First-principles data

| formula | symmetry | case | method | remark | formation energy with Fermi level in mid gap [eV] |
|---|---|---|---|---|---|
| sulvanite VCu3S4 | - | iron-on-copper substitution, growth conditions most conducive to defect formation | r²SCAN with HSE06 band edges | - | 0.05 |
| monoclinic LuYO4 | Cm, monoclinic | missing lutetium atom, Δμ from equilibrium with the host's decomposition products | r²SCAN with HSE06 band edges | further charges may be stable | 0.23 |
| α-TeO2 | P41212 | Al on Te's site, in the growth that favours it most | r²SCAN with HSE06 band edges | further charges may be stable | 1.52 |
| Ca2ZrTiSi2O10 | P-1 | Al on Zr's site, in the growth that favours it most | r²SCAN with HSE06 band edges | - | 0.70 |
| tetragonal Be2GeSiAs4 | I-4, tetragonal | aluminum-on-germanium substitution, growth conditions most conducive to defect formation | r²SCAN with HSE06 band edges | - | 0.00 |
| orthorhombic MgSrGe | Pnma, orthorhombic | vanadium-on-magnesium substitution, growth conditions most conducive to defect formation | r²SCAN with HSE06 band edges | - | 1.04 |
| tetragonal CdAg2SiSe4 | I-42m, tetragonal | lithium-on-cadmium substitution, growth conditions most conducive to defect formation | r²SCAN+rVV10 with HSE06 band edges | further charges may be stable | 0.00 |
| hexagonal W8Sn5O22 | P63/m, hexagonal | missing tungsten atom, 12i site, fractional coordinates 0.06, 0.22, 0.56, growth regime where this defect forms most readily | r²SCAN with HSE06 band edges | further charges may be stable | 5.14 |
| MgZnSe2 | Pmn21 | Pr on Zn's site, in the growth that favours it most | r²SCAN+rVV10 with HSE06 band edges | - | 1.13 |
| orthorhombic Mg3SeS2 | Immm, orthorhombic | thulium-on-magnesium substitution, 4i site, fractional coordinates 0, 0, 0.33, growth regime where this defect forms most readily | r²SCAN with HSE06 band edges | further charges may be stable | -0.68 |
| monoclinic OsSbSe | P21/c, monoclinic | sulfur-on-selenium substitution, growth conditions most conducive to defect formation | r²SCAN with HSE06 band edges | further charges may be stable | 0.12 |
| triclinic V8BaO21 | P-1, triclinic | barium self-interstitial, growth conditions most conducive to defect formation | r²SCAN with HSE06 band edges | further charges may be stable | -1.98 |